A (0 1 0) slab of ZrCa₂S₄ (space group Pbam) (top layer Ca, then S, from the bulk band edges) was studied in HSE, where its conduction band minimum below the vacuum level equals 3.82 eV.
cubic Fe₃O₄ (at 20 GPa) was studied in r²SCAN, where its wavenumber of the lowest-lying optical phonon at the Brillouin zone centre (negative if imaginary) equals 127.1 cm⁻¹.
A silicon antisite on the germanium site in ordered Ge₀.₂₅Si₀.₇₅O₂ (space group P3₂21) (in the growth that favours it most) was studied in r2SCAN with HSE06 band edges (remark: further charges may be stable; Its formation energy is below zero at every Fermi level, so either the crystal takes up this defect in bulk, or a competing phase that would limit it isn't listed), where its midgap formation energy equals -0.42 eV.
Within r2SCAN+rVV10, amorphous Zn-Sn-Ga-O (cation ratio Zn:Sn:Ga = 64:31:5) (remark: a learned potential made the glass) is found to have a harmonic heat capacity at 500 K of 0.510 kJ/(kg K) and a harmonic heat capacity at 600 K of 0.525 kJ/(kg K).
Within r²SCAN, SnRhS (space group P2₁/c) is found to have an electron density-of-states effective mass of 2.9 m_e, an effective conduction band density of states (300 K) of 1.3e+20 cm⁻³, a splitting between the lowest and second-lowest conduction bands of 0.47 eV, a valence-band hole effective mass of 0.43 m_e, a density of states effective mass of holes of 0.88 m_e and a valence band effective density of states N_v at 300 K of 2.1e+19 cm⁻³.
Within r²SCAN, ordered SrMg₀.₅Zn₁.₅ (space group Fmmm) is found to have an electronic density of states at the Fermi level N(E_F) of 0.74 per eV per atom.
Ir₆ZrHfB (space group F-43m) was studied in LDA, where its near-Fermi-level density of states (DOS, window half-width ≈ 0.2 eV) equals 0.396 states/eV per atom.
A phosphorus-on-sulfur substitution in GeS₂ (space group P4₂/nmc) was studied in r2SCAN+rVV10 with HSE06 band edges, where its E(+/0) - E_VBM equals 1.06 eV, its E_CBM - E(+/0) equals 1.20 eV, its E(0/−) - E_VBM equals 1.65 eV and its E_CBM - E(0/−) equals 0.62 eV.
A (1 1 0) slab of AgAuMg₂ (space group Fm-3m) (6.9 Å film) was studied in TM (remark: doubtful: it includes the strain energy of another functional's geometry), where its surface energy σ equals 1.12 J/m².
Cu₄MgSr₂Ge₃ (space group P-4m2) was studied in r²SCAN, where its strontium 4d density of states at the Fermi energy per eV per strontium atom equals 0.52, its copper 3d density of states at the Fermi energy per eV per copper atom equals 0.13, its germanium 4s density of states at the Fermi energy per eV per germanium atom equals 0.031 and its germanium 4p density of states at the Fermi energy per eV per germanium atom equals 0.53.
SrMgZnGa2 (space group I-4m2) (at 4 GPa) was studied in PET-OMat-S (machine-learned potential) (remark: without LO-TO splitting), where its highest phonon wavenumber at q = 0 (without LO–TO splitting) equals 258 cm⁻¹.
AgCs₂F₄ (space group Cmce) was studied in BLYP, where its E_form equals -2.18 eV atom⁻¹.
Within r2SCAN+rVV10, La5S6 (space group C2/m) is found to have a lanthanum 5d density of states at the Fermi energy per eV per lanthanum atom of 0.78, a lanthanum 4f density of states at the Fermi energy per eV per lanthanum atom of 0.14 and a sulfur 3p density of states at the Fermi energy per eV per sulfur atom of 0.062.
Within r²SCAN, Ca₃P₄ (space group Fdd2) is found to have a stiffness matrix element C44 of 38.3 GPa, a stiffness matrix element C55 of 31.2 GPa and a stiffness matrix element C66 of 36.5 GPa.
kotoite-type Ni₃B₂O₆ was studied in r2SCAN+U, where its n(Ni 3d) per atom summed over filled states equals 8.2, its band center ε_3d − E_VBM of occupied Ni states equals -2.69 eV, its n(B 2p) per atom summed over filled states equals 1.0, its band center ε_2p − E_VBM of occupied B states equals -5.68 eV, its n(O 2p) per atom summed over filled states equals 5.1 and its band center ε_2p − E_VBM of occupied O states equals -3.90 eV.
Within r2SCAN+rVV10, Ni5AsSe2 (space group I4/mmm) is found to have a lightness (L*) of 82, a CIELAB a* of -2, a CIELAB yellow-blue coordinate b* of 15 and a chroma C* of 15.
Within r2SCAN+rVV10, Sn₂CaSe₃ (space group P-3m1) is found to have a bulk/shear modulus ratio of 1.73, a longitudinal sound velocity v_L of 4.28 km/s, a transverse acoustic velocity of 2.45 km/s, a Debye velocity of 2.72 km/s, a Debye characteristic temperature of 270 K and a minimum lattice thermal conductivity κ_min of 0.57 W m-1 K-1.
ZnPt₆Sc (space group P4/mmm) was studied in GGA-PBEsol, where its near-Fermi-level density of states (DOS, window half-width ≈ 0.2 eV) equals 0.729 states/eV per atom, its polycrystalline shear modulus in the Voigt-Reuss-Hill approximation equals 100.3 GPa, its aggregate Young's modulus Y (VRH) equals 263.6 GPa, its elastic tensor component C11 equals 332.6 GPa, its elastic tensor component C12 equals 185.0 GPa and its elastic tensor component C13 equals 190.3 GPa.
HoMnGe (space group Pnma) was studied in r²SCAN, where its average interband dielectric loss factor ε″ over the 800–2500 nm band equals 24.
Within r²SCAN, Mg₆SrSi₂ (space group P4/mmm) is found to have an unscreened free-carrier plasma energy ħω_p of 4.73 eV, a minimum principal-axis bare plasma energy ħω_p,min of 4.50 eV, a position of the lowest plasmon resonance of 12.19 eV, a quasi-static Q_LSPR (−ε_1/ε_2) at 633 nm of 0.13, a solar absorptance α_s (opaque) of 36 % and a daylight transmittance of a 10 nm film of 16 %.
Ti₆Mn₂Sr₇BaO₂₄ (space group Amm2) was studied in r2SCAN+U, where its bulk/shear modulus ratio equals 1.53, its longitudinal sound velocity v_L equals 7.93 km/s, its transverse acoustic velocity equals 4.69 km/s, its Debye velocity equals 5.19 km/s, its Debye characteristic temperature equals 679 K and its minimum lattice thermal conductivity κ_min equals 1.9 W m-1 K-1.
Within r2SCAN+U, Fe10O11F9 (space group P1) is found to have a shortest Fe–O distance of 1.86 Å and a shortest Fe–F distance of 2.03 Å.
Ge substituting for Co in Cr2CoGaO6 (space group R3) (1 in 4) was studied in HSE, where its computed largest energy gap near the Fermi level equals 2.659 eV, its computed energy separation between the highest filled and lowest empty states equals 0.135 eV, its total magnetic moment per cell equals 31 μ_B and its maximum spin magnetic moment on a single atom equals 2.607 μ_B.
The 151Eu Mössbauer spectrum of Sn₂Pd₂Eu (space group P4/nmm) was studied in r²SCAN, where its δ(Eu) relative to EuF₃ equals -10.6 mm/s, its quadrupole coupling eQV_zz at the Eu site equals 3.80 mm/s, its electric field gradient (EFG) V_zz at europium nuclei equals 3.03 ×10²¹ V/m² and its EFG asymmetry parameter η at the Eu site equals 0.06.
Within r²SCAN, ThGe₂ (space group Cmmm) is found to have an absorption cross section per unit volume of a small sphere in water from 400 to 700 nm of 13 μm²/μm³ and an absorption cross section per unit volume of a small sphere in water from 700 to 1350 nm of 5.1 μm²/μm³.
Within r2SCAN+U+rVV10, InMn₂TlCl₆ (space group C2/c) is found to have a distance to the convex hull of 100 meV atom⁻¹, a volumetric mass density of 3.73 g/cm^3 and a formation energy per atom including spin-orbit coupling of -1.306 eV atom⁻¹.
Mg3ZnSe3Te (space group Pm) was studied in GGA-PBEsol, where its wavenumber of the lowest-lying optical phonon at the Brillouin zone centre (negative if imaginary) equals 44.97 cm⁻¹, its mean electronic dielectric constant ε_∞ equals 5.606 and its polarization-averaged long-wavelength refractive index equals 2.368.
C₁₀H₈Cl₂N₂OSV (space group P-1) was studied in r2SCAN+rVV10, where its mean Bader charge on nitrogen atoms equals -1.36 e, its mean Bader charge on hydrogen atoms equals 0.12 e, its mean Bader charge on vanadium atoms equals 1.94 e, its mean Bader charge on carbon atoms equals 0.18 e, its mean Bader charge on oxygen atoms equals -0.81 e and its mean Bader charge on sulfur atoms equals 0.17 e.
Within r2SCAN with HSE06 band edges, interstitial O in moganite (SiO2) (space group C2/c) is found to have a number of unpaired electrons in the +1 charge state of 1, a number of unpaired electrons in the 0 charge state of 0.00, a number of unpaired electrons in the -1 charge state of 1 and a number of unpaired electrons in the -2 charge state of 0.00.
Within r2SCAN+U, VO₂ (space group C2/c) is found to have a computed direct gap E_g^dir of 1.01 eV.
A (0 0 1) slab of InAgP₂O₇ (space group P2₁/c) (top layer half a plane of O, then half a plane of O, P, P, O, O, half a plane of O, half a plane of O, O, Ag, 2 In, Ag, O, 2 O, 2 O, O, O, P, P, P, P, O, O, 2 O, 2 O and O, from the bulk band edges) was studied in HSE, where its conduction band minimum below the vacuum level equals 6.65 eV.
Within r²SCAN, Y₆C₂Te₃Se (space group C2/m) is found to have an E_form of -1.36 eV atom⁻¹.